First-principles data

r2SCAN with HSE06 band edges run on Y3GaS6 [Cmc21, no. 36], S self-interstitial finished: zero-phonon line energy E_ZPL for capture of a hole by the defect with charge -2 = 1.91 eV, Franck–Condon shift for hole capture at charge -2 = 0.93 eV, peak emission energy Eem for hole capture at charge -2 (if radiative) = 0.97 eV, emission FWHM at 300 K for hole capture in charge state -2 = 0.53 eV
r²SCAN run on ScFe6Ga6 [Immm, no. 71] finished: formation energy = -0.28 eV per atom
HSE06 run on PdNiSn4 [R-3m, no. 166] finished: volume = 21.3 Å3/atom
HSE06 run on Ca3Al2N4 [P21/c, no. 14] finished: calculated direct band gap = 3.50 eV, calculated energy gap including spin-orbit interaction = 3.42 eV
BEEF-vdW run on Ca3Mg2Al [P4/mmm] finished: formation energy = -0.11 eV per atom
r2SCAN+rVV10 run on Cu3PS4 [Pmn21, no. 31] finished: elastic shear modulus = 39 GPa, modulus of elasticity in tension = 103 GPa
r2SCAN+rVV10 shifted to the HSE06 gap run on BaCuInSe3 [Cmcm, no. 63] finished: calculated E_onset − Eg = 0.10 eV, threshold energy for direct absorption of 10 per micrometer = 2.05 eV, direct contribution to the absorption coefficient at 589 nm = 13 per μm, ideal PCE at 0.5 μm absorber thickness (direct transitions only) = 26.3 %
r2SCAN+rVV10 run on Bi2W2O9 [Pbcn] finished: bulk modulus = 78 GPa
PBEsol run on Li2LaYSe4 [P2/m, no. 10] finished: static relative permittivity = 20.3
r2SCAN + spin-orbit coupling run on Zn2SnSiP4 [I-4], holes finished: 900 K Seebeck coefficient when doped to 1e+18 carriers per cubic centimeter = 706 μV/K, 900 K Seebeck coefficient when doped to 1e+19 carriers per cubic centimeter = 508 μV/K, 900 K Seebeck coefficient when doped to 1e+20 carriers per cubic centimeter = 313 μV/K, 900 K Seebeck coefficient when doped to 1e+21 carriers per cubic centimeter = 135 μV/K
r2SCAN+rVV10 run on amorphous InSnWOx (In:Sn:W = 70:18:12) (remark: a learned potential made the glass) finished: minimum thermal conductivity at 300 K (Cahill-Pohl model) = 0.87 W/mK, high-temperature limit of the Cahill-Pohl minimum thermal conductivity = 0.97 W/mK, longitudinal wave velocity = 4.80 km s⁻¹, transverse sound velocity vt = 2.40 km s⁻¹
Boltzmann equation in r2SCAN run on K2PbIn2O6 [C2/m] finished: relative coherence contribution to the lattice thermal conductivity at 300 K (BTE, r2SCAN) = 6.34 %, lattice thermal conductivity anisotropy ratio κ_max/κ_min at 300 K (BTE, r2SCAN) = 2.84, lowest directional κL at 300 K (r2SCAN, phonon BTE) = 2.14 W/mK, average phonon linewidth-to-frequency ratio at 300 K from the Boltzmann transport equation with r2SCAN = 2.29 %, r2SCAN BTE lattice thermal conductivity at 300 K, averaged over x, y and z = 4.67 W/mK